MgInGaSn in F-43m, cubic was studied in r2SCAN meta-GGA, where its unscreened plasma energy of free electrons equals 7.07 eV, its lowest plasmon equals 12.36 eV, its plasmonic quality −ε1/ε2 at 633 nm equals 2.5, its sunlight absorbed by an opaque piece equals 11 %, its daylight through a 10 nm film equals 11 % and its mean interband ε2 from 800 to 2500 nm equals 151. Within r2SCAN meta-GGA, Mg3Rh2Au in P4/mmm is found to have a unscreened plasma energy of free electrons of 5.32 eV, a least unscreened plasma energy over polarisations of 5.14 eV, a lowest plasmon of 14.72 eV, a plasmonic quality −ε1/ε2 at 633 nm of 0.67, a sunlight absorbed by an opaque piece of 32 % and a daylight through a 10 nm film of 28 %.